Simulation summary

formula & symmetry & method & remark & result \\
\hline
orthorhombic SeO₂Cl₂ & Fdd2 & BLYP+D3(BJ) & doubtful: it relaxed to a cell whose proportions differ from the given one's by over 8% & volume of the conventional unit cell (40 atoms) 864.8 Å³ \\
CdCl2-type cobaltous chloride & R3̄m & RPBE & it relaxed far from the starting structure & conventional cell volume (hexagonal axes, 9 atoms) 245.7 Å³; volume per atom 27.30 Å³ \\